Computed values

With r2SCAN, we obtain for LuGaBr [P-3m1] a K0 of 26 GPa. With r2SCAN+rVV10 shifted to the HSE06 gap, we obtain for Mg2HgSe3 [Cc] a calculated offset of the absorption onset above the band gap of 0.05 eV, an E_onset (direct absorption, α = 10/μm) of 3.08 eV, a direct absorption coefficient at 589 nm of 0.00 per μm and an ideal solar conversion efficiency of a 0.5 micron thick PV cell without phonon-assisted absorption of 17.2 %. With RPBE, we obtain for Ca2LaGa4(001) surface [Immm] (remark: on (001), N next to Ca, H to Ca and Ga) an Ea(NH3(g) dissociative adsorption, RPBE) of 0.51 eV, a RPBE activation energy for NH3* dissociation of 1.07 eV and a transition-state energy ETS for dissociative adsorption of NH3 with the RPBE functional of 0.508 eV. Calculations on LaY2Ir [Pnma] with r2SCAN yield a density of states at the Fermi level with spin-orbit coupling of 0.77 per eV per atom and a cohesive energy Ec including the spin-orbit interaction of 5.17 eV atom⁻¹. Calculations on Li2MnZrSe4 [P2/m] (spins alternating (100) planes) with SOGGA (remark: doubtful: it includes the strain energy of another functional's geometry) yield an energy referenced to the solution from a ferromagnetic initial guess of -13.43 meV per Mn atom. Calculations on Ba2RhPt3Sb4 [P-4m2] with r2SCAN yield a hyperbolic spectral bandwidth Δ(ħω) of 0.00 eV and an average interband ε₂ between 800 and 2500 nm of 26. Calculations on palladium ditelluride (PdTe2) [Pnma] with r2SCAN+rVV10 yield an elastic stiffness C44 of 28.9 GPa, an elastic stiffness C55 of 33.4 GPa and an elastic stiffness C66 of 26.8 GPa. Calculations on HfTiZn4 [Pmmm] with r2SCAN yield an EFG Vzz (Hf) of -31.4 ×10²¹ V/m², an EFG asymmetry (Hf) of 0.03, a magnitude of e²qQ/h at the Hf site of 2558 MHz, a frequency of the uppermost Hf NQR line of 548 MHz, an EFG Vzz (Ti) of -5.76 ×10²¹ V/m² and an EFG asymmetry (Ti) of 0.05. Calculations on WNi7 [P-6m2] with MACE-MPA-0 (machine-learned potential) yield a Voigt–Reuss–Hill shear modulus of 88.00 GPa, a VRH Young's modulus of 233.5 GPa, a C11 of 356.9 GPa, a C12 of 176.2 GPa, a C13 of 139.9 GPa and a C33 of 394.9 GPa. Calculations on CsZnBe3F9 [P-6c2] with r2SCAN yield an electron density-of-states effective mass of 0.61 m0, a conduction band effective density of states Nc at 300 K of 1.2e+19 cm^-3, a splitting between the lowest and second-lowest conduction bands of 1.20 eV, a hole mass of 24 m0, a valence band DOS mass of 24 m0 and an effective density of states in the valence band at 300 K of 2.9e+21 cm^-3. With r2SCAN, we obtain for AuSn5As4 [I4/mmm] a lightness in the CIE L*a*b* color space of 89, a redness (a*) of -1, a CIELAB yellow-blue coordinate b* of -2 and a CIELAB chroma C* of 2. With r2SCAN, we obtain for HfTiSnO6 [P42nm] (at 300 K) an ω at 50% κph accumulation of 63 1/cm and an ω at 90% κph accumulation of 207 1/cm. With r2SCAN+rVV10, we obtain for BaAgAuTe2 [Cmme] an average electron effective mass of 0.29 m0. With r2SCAN, we obtain for Tb2Co2I [P63/mmc] a N_5d(EF) of Tb in states/(eV·Tb atom) of 0.56, a N_3d(EF) of Co in states/(eV·Co atom) of 0.33 and a N_5p(EF) of I in states/(eV·I atom) of 0.030. Calculations on Mg3AgAu2 [P-3m1] with r2SCAN yield a heat of formation of -0.5 eV atom⁻¹. With HSE06, we obtain for VP4 [C2/c] (-2.4% biaxial strain in the (100) plane) a lowest q = 0 optical phonon frequency ν_opt (minus sign if imaginary) of 108.9 1/cm. Calculations on P-3m1 SiTe2 (10-10)/C2/m Al2O3 (100) with r2SCAN+rVV10 (remark: this method failed a lab check: work of separation) yield an ideal work of separation of 0.218 J/m^2. Calculations on HgCl2·H2O [Cmc21] with r2SCAN+SOC yield a spin splitting of the valence band of 5 meV and a spin splitting ΔCB of 0.00 meV. With r2SCAN+U ΔSCF, scaled to measurement, we obtain for CaCuSF [P4/nmm] an estimated energy of the first Ce³⁺ 4f–5d absorption band of 2.84 eV. With r2SCAN, we obtain for V5Re4 [I4/mmm] a first-neighbor distance r(V–Re) of 2.61 Å and a shortest V–V bond length of 2.61 Å. Calculations on SrMg2CoGa [P4/mmm] with r2SCAN yield a heat of formation of -0.1 eV atom⁻¹. Calculations on a Sc–O defect pair (Sc_Si–O_i) in 4H-silicon carbide with HSE06 (remark: at or just beyond a band edge in HSE06) yield an ε(+2/+1) − Ev of -0.10 eV and an Ec − ε(+2/+1) of 3.24 eV. With r2SCAN+rVV10, we obtain for C13H10ClNO2 [P-1] a Bader volume averaged over C sites of 9.9 Å^3, a Bader volume averaged over H sites of 5.5 Å^3, a Bader volume averaged over O sites of 17.2 Å^3, a Bader volume averaged over N sites of 14.0 Å^3 and a Bader volume averaged over Cl sites of 30.4 Å^3. Calculations on RbAuO2 [Cmcm] with r2SCAN yield a heat of formation of -0.9 eV atom⁻¹. Calculations on a Ga-site vacancy in zincblende gallium phosphide [F-43m] with HSE06 (remark: v_Ga can rearrange into a lower defect; shallow levels aren't counted) yield a highest stable charge state of 0 e and a most negative stable charge state of -3 e. With SCAN0, we obtain for B7AlN8 [P3m1] a calculated lowest direct bandgap of 7.251 eV. Calculations on BaSr5S2Se4 [C2/m] with r2SCAN yield an ε(0) of 11. With r2SCAN with HSE06 band edges, we obtain for interstitial Mg in clinoenstatite-type magnesium metagermanate (remark: further charges may be stable) an ε(+2/0) − Ev of 3.05 eV and an Ec − ε(+2/0) of 1.54 eV. Calculations on Ac2NiSnO6 [P21/c] with r2SCAN+U yield a heat of formation of -2.8 eV atom⁻¹. With PBEsol+D3(BJ), we obtain for LiHTe(110) surface [Pmc21] (3.7 Å film) an E_vac − E_CBM of 2.1 eV. Calculations on Y3Rh3Ga [Cmcm] with r2SCAN yield a Drude plasma frequency of 2.99 eV, an rms band velocity at the Fermi level of 3.52 ×10⁵ m/s, a ρ·λ of 21.3 ×10⁻¹⁶ Ω m², a ħω_p,min of 2.17 eV, an ωp,max of 4.09 eV and a figure of merit ρλ along the optimal transport axis of 12.8 ×10⁻¹⁶ Ω m². With r2SCAN+rVV10, we obtain for NaTlZnI4 [P21/m] an EFG Vzz (Na) of 0.40 ×10²¹ V/m², an EFG asymmetry (Na) of 1, a magnitude of e²qQ/h at the Na site of 0.996 MHz, a frequency of the uppermost Na NQR line of 0.575 MHz, an EFG Vzz (Tl) of -6.22 ×10²¹ V/m² and an EFG asymmetry (Tl) of 0.10.